Au2Ca5 (C2/c) (-2.4% uniaxial strain parallel to [010]) was studied in DFT (r2SCAN), where its first-shell Au bond distance (max.) equals 3.648 Å and its mean strain normal to the load axis equals 0.812 %.